| crystal | symmetry | system | method | remark | result |
|---|---|---|---|---|---|
| amorphous Ga₀.₉Si₀.₁O₁.₅₅ in contact with monolayer MoS₂ | - | - | r2SCAN with hybrid band edges | a learned potential made the glass; this method failed its lab check | electron barrier 0.382 eV; hole barrier 2.694 eV |
| Na₃Np₂SbTe₆ | C2/m | - | HSE | - | theoretical band gap 1.94 eV |
| YIrO₅ | C2/c | - | r²SCAN | - | colour CIELAB (L*) 65; colour CIELAB (a*) -5; colour CIELAB (b*) 15; colour CIELAB (C*) 15 |
| pyrite-type ruthenium ditelluride | - | O_{Te} | r2SCAN with HSE06 band edges | further charges may be stable | unpaired electrons (charge +4) 0.00; unpaired electrons (charge +3) 1; unpaired electrons (charge +2) 2; unpaired electrons (charge 0) 0.00 |
| NbMoS4 | R3m | at 1.5 GPa | OFR2 | - | density of states within about 0.2 eV of the Fermi level 0.451 states/eV per atom |
| La₂AuAl₃ | P6₃/mmc | - | r²SCAN | - | width of hyperbolic range 0.00 eV; mean interband ε2 from 800 to 2500 nm 46 |
| Sc₃AlB | Pm3̄m | - | r²SCAN | - | bulk modulus 83 GPa |
| CoPtNpO₆ | P3̄1c | 237Np Mössbauer effect | r²SCAN | - | isomer shift against NpAl2 (Np) -57 mm/s |
| kermesite (antimony oxysulfide) | P1̄ | Sn_{Sb}, Wyck. 2i, x/a = 0.33, y/b = 0.85, z/c = 0.59 | r2SCAN+rVV10 with HSE06 band edges | further charges may be stable | transition level above valence band (+1/-1) 0.76 eV; transition level below conduction band (+1/-1) 1.20 eV |
| Mo₄GaSiC₂ | P6̄m2 | - | r²SCAN | - | density of states within about 0.2 eV of the Fermi level 0.512 states/eV per atom |
| TiVMo | Imma | - | r²SCAN | - | formation energy -0.03 eV/atom |
| Sn₃MoF₉ | Cc | - | r2SCAN+U | - | Curie temperature 0.54 K; mean field temperature 0.80 K; Curie Weiss temperature 0.80 K; magnon bandwidth 0.25 meV; spin wave stiffness 0.99 meV Å²; exchange stiffness 0.00 pJ/m |
| C₂₀H₁₂ClFO₂S | P1̄ | - | r2SCAN+rVV10 | - | formation energy -0.10 eV/atom |
| Ti₄MoCu₃ | P4/mmm | - | r²SCAN | - | density of states within about 0.2 eV of the Fermi level 0.746 states/eV per atom; spin polarisation near the Fermi level -2.16 %; largest spin moment on one atom 0.712 μB |
| TcP3 | Pnma | - | r2SCAN with spin–orbit coupling | The undoped crystal's own electrons and holes change the coefficient by 10 μV/K or more up to 10¹⁹ per cm³ at 600 K and up to 10²⁰ at 900 K, and the second set's often at heavier doping and lower temperature too. Those values, of which some even have their sign reversed, hang on the gap, and on giving electrons and holes the same relaxation time. r2SCAN usually makes a gap too narrow. HSE06 gives these bands a gap of 0.90 eV | undoped Seebeck coefficient (c, 300 K) 16 μV/K; undoped Seebeck coefficient (c, 600 K) 31 μV/K; undoped Seebeck coefficient (c, 900 K) 14 μV/K |
| perovskite-type HoRh₃B | - | - | r²SCAN | - | highest mode slope 6.0 cm-1/GPa; highest mode Gruneisen parameter 2.27; least Gruneisen parameter of modes from 50 cm-1 1.5; bulk modulus 200 GPa |
| Ca5Al2Si3O14 | P1 | - | r²SCAN | - | formation energy -3.25 eV/atom |
| HgH4TeO6 | Pna21 | - | r2SCAN+rVV10 | - | energy above hull 0.0 meV/atom; cohesive energy 3.46 eV/atom; density 5.61 g/cm³; formation energy with spin-orbit coupling -0.980 eV/atom |
| Ca₅Y | P4/mmm | - | r²SCAN | - | log moment slope with log volume 0.06; hydrostatic bulk modulus 20.4 GPa |
| (001)-oriented BaNiSi₂ surface | Pmmn | Ba termination above 2 Si | r²SCAN | - | tensile surface stress averaged over directions 0.6 N/m |
| SnIrS₄ | C2/m | - | r2SCAN+rVV10 | - | mean Bader charge (Sn) 1.58 e; mean Bader charge (Ir) 0.67 e; mean Bader charge (S) -0.56 e |
| LiRuCl₆ | C2/m | - | r2SCAN+rVV10 | - | quadrupole coupling size (Ru) 29.8 MHz; highest NQR line (Ru) 8.69 MHz |
| vanadium digermanide (VGe₂) | P6₂22 | - | r²SCAN | - | mean linear thermal expansion (1000 K) 12.8 ppm/K; mean linear thermal expansion (1300 K) 12.7 ppm/K |
| RaMgPH | P3m1 | - | GGA-PBEsol | - | static dielectric constant 15.2 |